Computed values

VMn₂CoIr₂Ga₂ (P4̄m2)
functional: r²SCAN
K0: 183 GPa

K2MnNb6Cl18 (R-3)
functional: r2SCAN+U shifted to the HSE06 gap
theoretical absorption onset relative to the band gap: 0.00 eV
direct absorption onset at α = 10 μm⁻¹: 1.61 eV
α_dir(589 nm): 0.00 per μm
ideal solar cell efficiency η (thickness L = 0.5 μm, direct absorption): 18.7 %

BaYb₂O₄ (Pnma)
functional: r²SCAN
volume: 15.0 Å³ per atom

CoNi3Pd4 (C2/m)
functional: r2SCAN with spin–orbit coupling
orbital moment μL of Co for b-axis magnetisation: 0.083 μ_B

BAs, diffusion of interstitial Co, zinc-blende, charge state 0, unpaired electrons: 1
functional: RPA+ on HSE06's orbitals
remark: this method missed its lab check
ΔEm for three-dimensional migration: 1.46 eV

Al₂O₃ (Pnnm)
functional: r²SCAN
density ρ: 3.31 g/cm^3
energy above the convex hull of competing phases: 74 meV per atom
crystal binding energy relative to isolated atoms: 6.38 eV atom⁻¹
expt.: Al2O3 (phase not stated): cohesive energy 3076 kJ/mol (298.15 K, enthalpy of atomisation at 298 K); Al2O3 (sapphire, R-3c): density 3.986 g/cm³ (single crystal)

LaMg₂Ag₃ (P4/mmm)
functional: r²SCAN
formation energy: -0.20 eV atom⁻¹

Zn2Cu (P4/nmm)
functional: HSE
lowest zone-center optical phonon frequency (negative if imaginary): 77.17 cm-1

Ca₂Pd₆Ge (C2/m)
functional: r²SCAN
Ca 3d partial density of states at the Fermi level per eV per Ca atom: 0.13
Pd 4d partial density of states at the Fermi level per eV per Pd atom: 0.14
Ge 4s partial density of states at the Fermi level per eV per Ge atom: 0.026
Ge 4p partial density of states at the Fermi level per eV per Ge atom: 0.32

Y₂NS (P6₃/mmc)
functional: r²SCAN
interband part of Im ε(ω) at a photon energy of 3 eV: 2.8
interband part of Im ε(ω) at a photon energy of 5 eV: 3.8

TiMo3Al12 (Cm), W substituting for Mo (site 1 of 3), 1 in 6
functional: r²SCAN
cell parameter a: 16.51 angstrom
b: 3.597 angstrom
unit cell dimension c: 8.381 angstrom
average of the 11 shortest interatomic distances from the doping site: 2.760 angstrom
relative change in mean atomic volume: -0.035 %

BaAsS3 (P21/c), holes
functional: r2SCAN with spin–orbit coupling
S (300 K, doping 1e+18 cm⁻³): 684 uV/K
S (300 K, doping 1e+19 cm⁻³): 487 uV/K
S (300 K, doping 1e+20 cm⁻³): 293 uV/K
S (300 K, doping 1e+21 cm⁻³): 120 uV/K

ordered Cd₀.₅Hg₀.₂₅Mg₀.₂₅S (Pmm2)
functional: GGA-PBEsol
formation energy: -0.72 eV atom⁻¹

CaPdAu₃ (Cmcm)
functional: r²SCAN
theoretical energy gap including spin-orbit interaction: 0.00 eV

Ta2Mo3W (Cmmm)
functional: PET-OMat-S (machine-learned potential)
K0: 241 GPa

Mg2NbBO6 (Pnma)
functional: r2SCAN shifted to the HSE06 gap
direct absorption onset at α = 1 μm⁻¹: 5.50 eV
theoretical absorption onset relative to the band gap: 0.16 eV
direct absorption onset at α = 10 μm⁻¹: 5.68 eV
α_dir(589 nm): 0.00 per μm
ideal solar cell efficiency η (thickness L = 0.5 μm, direct absorption): 0.0 %

Yb(IO₃)₃·2H₂O (P1̄)
functional: r2SCAN+rVV10
shear modulus of elasticity: 21.4 GPa
Young's modulus E: 53.1 GPa
Poisson ratio: 0.24
density ρ: 5.30 g/cm^3
bulk modulus B: 31.5 GPa
universal anisotropic index: 1.1

Ag₃Sc₃HfTe₈ (R3̄m)
functional: r2SCAN+rVV10
electric field gradient Vzz at Ag: 0.58 ×10²¹ V/m²
electric field gradient asymmetry η at the silver nucleus: 0.78
electric field gradient Vzz at Sc: -0.57 ×10²¹ V/m²
electric field gradient asymmetry η at the scandium nucleus: 0.13
abs(CQ) for Sc: 3.02 MHz
highest-frequency Sc NQR line: 0.646 MHz

Zn₂InPSe₂ (P3m1), temperature: 300
functional: Boltzmann equation in PET-MAD, on a structure that the potential relaxed and DFT didn't
wave-like tunneling fraction of κL at 300 K from the Boltzmann transport equation with a machine learning potential: 1.17 %
fraction of the scattering of heat-carrying phonons arising from four-phonon (4ph) processes at 300 K in a Boltzmann transport calculation with a machine learning interatomic potential (MLIP): 12.9 %
MLIP-BTE mean free path Λ50 at 50% thermal conductivity accumulation at 300 K: 114.9 nm
aa component of the lattice thermal conductivity tensor at 300 K (phonon Boltzmann equation, ML interatomic potential): 14.74 W/(m K)
b-axis lattice thermal conductivity at 300 K (machine-learned interatomic potential, phonon BTE): 14.74 W/(m K)
κL along c at 300 K (MLIP-BTE): 12.18 W/(m K)

Pb5Se4Te (I4/mmm)
functional: HSE
theoretical direct band gap: 0.660 eV

Nb₂ZnCl₆ (C2/m)
functional: HSE06+D3(BJ)
lowest zone-center optical phonon frequency (negative if imaginary): 79.22 cm-1

amorphous ZnO-SnO₂-Ga₂O₃ (molar ratio 67.4:27.4:5.3)
functional: r2SCAN+rVV10
remark: a learned potential made the glass
density ρ: 5.943 g/cm^3
elastic modulus: 110.078 GPa
mean cationic coordination number ⟨CN⟩: 4.733
mean bond distance: 2.010 angstrom
formation energy per atom: -1.677 eV atom⁻¹

YB₃O₆ (Pbcn), temperature: 300
functional: r²SCAN
κL,c(300 K) from DFT (r2SCAN) + phonon BTE: 9.26 W/(m K)

La₂Ir₉B₆ (P6/mmm)
functional: r²SCAN
volume: 14.2 Å³ per atom

monoclinic Pt₃Si, Fᵢ
functional: revTPSS
binding energy of an extra fluorine atom to the host lattice: -0.52 eV
volume occupied by a single inserted F atom: 11.7 Å³
change in total magnetic moment of the cell on adding one F atom: 0.00 μ_B

TaVGe (P-62m)
functional: GGA-PBEsol
lowest zone-center optical phonon frequency (negative if imaginary): 95.29 cm-1

Hf2In (I4/mmm)
functional: r²SCAN
remark: metallic, and in good metals electrons carry most of the heat
B/G ratio: 2.71
longitudinal elastic wave velocity (vl): 3.79 km s⁻¹
transverse sound velocity: 1.88 km s⁻¹
vm: 2.11 km s⁻¹
θD: 225 K
κ_min: 0.54 W/(m K)

Sr₂SnO₄ (P2₁/c)
functional: r²SCAN
formation energy: -2.55 eV atom⁻¹

C14H18Ag2Cl4P2 (C2/m)
functional: HSE06+D3(BJ)
remark: doubtful: it includes the strain energy of another functional's geometry
formation energy: -0.10 eV atom⁻¹

Tl₃(SeO₄)₂ (R3̄m)
functional: r2SCAN+rVV10
unscreened Drude plasma frequency ħω_p: 1.53 eV
minimum unscreened plasma energy over polarizations: 0.25 eV
lowest plasmon frequency: 0.88 eV
interband absorption edge: 2.21 eV
energy width of the transparent range above the plasmon: 1.33 eV
solar absorptance αs (opaque): 84 %

KFe(HPO₃)₂ (P6₃mc)
functional: r2SCAN+U
theoretical electronic band gap: 2.60 eV

C13H11BrN2O (P-1)
functional: r2SCAN+rVV10
B/G ratio: 3.35
longitudinal elastic wave velocity (vl): 3.04 km s⁻¹
transverse sound velocity: 1.40 km s⁻¹
vm: 1.58 km s⁻¹
θD: 219 K
κ_min: 0.71 W/(m K)